{"compound": "tetragonal NbCu₂Co", "space_group": "P4/mmm", "method": "HSE06", "enthalpy of formation [eV atom⁻¹]": 0.38}
{"compound": "SrCa4Si2", "space_group": "Pbam", "method": "r2SCAN", "enthalpy of formation [eV atom⁻¹]": -0.30}
{"compound": "Sc4Rh2PdSn", "space_group": "R-3m", "method": "r2SCAN", "enthalpy of formation [eV atom⁻¹]": -0.86}
{"compound": "tetragonal Mg₂IrAuSb₂", "space_group": "P4̄m2", "method": "r2SCAN+rVV10", "enthalpy of formation [eV atom⁻¹]": -0.48}
{"compound": "monoclinic BaMnB₂O₅", "space_group": "P2₁/c", "method": "r2SCAN+U", "enthalpy of formation [eV atom⁻¹]": -2.78}
{"compound": "rhombohedral La₇RhBr₁₂", "space_group": "R3̄", "method": "r2SCAN+rVV10", "enthalpy of formation [eV atom⁻¹]": -1.92}
{"compound": "cubic Sr₈N₄Se", "space_group": "F4̄3m", "method": "PBEsol", "enthalpy of formation [eV atom⁻¹]": -0.77}
{"compound": "trigonal AgPbMnBr₆", "space_group": "P312", "method": "r2SCAN+U+rVV10", "enthalpy of formation [eV atom⁻¹]": -0.82}